First-principles data

According to hybrid DFT (HSE06), monoclinic CdZn2MgTe4 (space group Pm, no. 6) has a calculated smallest valence-to-conduction band gap at the same k-point of 2.149 eV. At the DFT (r2SCAN) level, the Pb 4f core level of rock-salt lead telluride (reference: lead, in space group 225) shows an EB measured from E_VBM of 137.07 eV, a XPS chemical shift of 0.17 eV, an initial-state core-level shift of -0.35 eV and a final-state part of the XPS binding energy shift of 0.52 eV. At the DFT (r2SCAN) level, TlH2PO3 (space group Pna21) shows a gravimetric heat capacity at constant volume (298 K) of 0.348 J/g·K. At the DFT (r2SCAN) level, hexagonal AuCuSr (space group P-6m2, no. 187) shows a V/N of 23.8 Å^3/atom. At the DFT (r2SCAN) level, tetragonal AlGaNb4 (space group P4/mcc, no. 124) shows a Re(ε) at 633 nm of 1.8 and a dielectric loss factor ε″ at 633 nm wavelength of 25. At the hybrid DFT (HSE06) level, tetragonal SnSrNa2Te4 (space group I-42m, no. 121) shows a lowest optical-branch frequency at the BZ center (negative for an imaginary mode) of 50.34 cm-1. According to DFT (r2SCAN), tetragonal Fe3Hf5 (space group P4/mmm, no. 123) has a ⟨q_Bader⟩(Hf) of 0.82 e and a ⟨q_Bader⟩(Fe) of -1.37 e. According to hybrid DFT (HSE06), the H-P pair (H_i–P_Si) in zinc-blende SiGe (space group F-43m, no. 216) (an ordered alloy) (remark: P_Si(+1) can rearrange into a lower defect) has an E_bind (positive if bound) for P_Si (q = +1) + H_i (q = -1) → (P_Si-H_i) (q = 0) of 0.43 eV. At the DFT-PBEsol level, tetragonal BeCN2 (space group I-4m2, no. 119) shows a me* of 0.75 m_0. According to DFT-PBEsol, trigonal Cd3MgS3Se (11-20) (space group P3m1, no. 156) (4.1 Å film) has a valence band maximum below the vacuum level of 6.19 eV. According to DFT (r2SCAN), trigonal HgMg2K3F9 (space group P-3m1, no. 164) has a V/N of 14.3 Å^3/atom. At the DFT (r2SCAN) level, BaMgTaN3 (space group Cmcm) shows an electron effective mass me* along the a direction of 0.29 m_0, an effective electron mass in the c direction of 0.40 m_0 and an electron effective mass me* along the b direction of 2.6 m_0.